Simulation summary

Within DFT (PBE), the lutetium lead oxide Lu2Pb2O7 [#12] is found to have a unit-cell volume (Z = 2) of 375.7 Å³.

the lanthanum lutetium scandium oxide LaLuSc2O6 [#164] was studied in MACE-MPA-0 (machine-learned potential), where its unit-cell volume equals 141.9 Å³ and its number of atoms in the cell equals 10.